Computed values

Crystal, Symmetry, Method, Result
Mn₂Fe₃, "Fmmm, No. 69", DFT (PBEsol), volume of the unit cell (20 atoms) 214.2 Å³
Fe₄Co₃Pd, "Im-3m, No. 229", DFT-LDA, volume of the unit cell (Z = 2) 179.8 Å³
RhAs, "P6₃/mmc, No. 194", MACE-MPA-0 (machine-learned potential), volume of the unit cell 65.74 Å³; number of formula units Z 2; volume per atom 16.44 Å³
pyrite-type PdS₂, -, DFT (PBEsol), volume of the unit cell 200.2 Å³; number of atoms in the cell 12; volume per atom 16.68 Å³